Within r2SCAN, Y₂PtAu (Pmc2₁) is found to have a reflectance (λ = 450 nm) of 41 %, a reflectance (λ = 550 nm) of 44 %, a reflectance (λ = 633 nm) of 53 % and a reflectance (λ = 650 nm) of 54 %.

Cs₂Cu₂ThSe₄ (C2/m) was studied in r²SCAN+rVV10, where its electron effective mass m* equals 0.77 m0.

Within MACE-MPA-0 (machine-learned potential), AgCeCu₂ (P6₃/mmc) is found to have a cell volume per atom of 19 Å^3/atom.

Within r²SCAN+SOC, Ca₂InGaAs₂ (P4mm) (P = 3 GPa) is found to have a calculated band gap of 0.0 eV.